Computed values

GaBrI2 (P-1, No. 2), at a pressure of 2 GPa by HSE06+D3 => longest Br–X distance (X = first-shell neighbor) 2.284 Å, relative volume variation -19.52 %